First-principles data

1. RbK3Cl4 in Pm-3m: PBEsol isotropically averaged linear thermal expansion coefficient (TEC) at 300 K 38.07 ppm/K, Grüneisen coefficient at a temperature of 300 K 1.619, heat capacity C$_p$ at 300 K 205.60 J/(mol K), 298.15 K entropy 346.96 J/(mol K)
2. cubic Zn$_3$CdTe$_4$ in P$\bar{4}$3m: PBEsol isotropically averaged linear thermal expansion coefficient (TEC) at 300 K 7.628 ppm/K, Grüneisen coefficient at a temperature of 300 K 0.818, heat capacity C$_p$ at 300 K 194.00 J/(mol K), 298.15 K entropy 340.24 J/(mol K)